HgCd3S4 (P-43m), Ag on Cd's site by r2SCAN+rVV10, against HSE06's band edges → donor CTL below the CB minimum 1.63 eV, acceptor ionization energy 0.65 eV, trap depth of the deepest defect level, relative to the nearest band edge 0.65 eV, defect luminescence band maximum 0.79 eV, classical capture barrier 0.71 eV